DFT results

Crystal	Symmetry	System	Method	Longitudinal elastic stiffness given to AMSET [GPa]
Ba<sub>2</sub>HfTe<sub>4</sub>	Pbam, No. 55	temperature: 900, bands: hse06, carriers: electrons, doping: 19	strained cells' stresses (r²SCAN+rVV10)	60
KSnSb	P6<sub>3</sub>mc, No. 186	temperature: 600, bands: hse06, carriers: electrons, doping: 19	strained cells' stresses (r²SCAN)	40
TlW3Re3Se8	R3	temperature: 900, bands: hse06, carriers: electrons, doping: 19	strained cells' stresses (r²SCAN)	104
MgCdSi2P4	I-4	-	strained cells' stresses (r²SCAN)	135
Ba4PdAs2	I-42d	temperature: 600, bands: hse06, carriers: electrons, doping: 19	strained cells' stresses (r²SCAN+rVV10)	57
orthorhombic SiAs<sub>2</sub>	Pbam, No. 55	-	strained cells' stresses (r²SCAN+rVV10)	50
BaSn<sub>3</sub>S<sub>4</sub>	Pm, No. 6	-	strained cells' stresses (r²SCAN+rVV10)	70
2H β-GaSe	-	-	strained cells' stresses (r²SCAN+rVV10)	58